DFT-LDA predicts that trigonal PbSi5 in P3m1, No. 156 has a cell volume (6 atoms) of 135.2 Å³ and a volume per atom of 22.54 Å³.

DFT (r2SCAN) predicts that monoclinic Ga2Ag5 in C2/c, No. 15 has a conventional cell volume of 474.0 Å³ and a number of formula units Z of 4.

PET-OMat-S (machine-learned potential) gives orthorhombic tridymite (silica) in C2221, No. 20 a cell volume of 374.9 Å³ and a number of formula units Z of 8.

PET-OMAD-S (machine-learned potential) predicts that Au4Cu5Zn in C2/m has a conventional cell volume (20 atoms) of 277.5 Å³.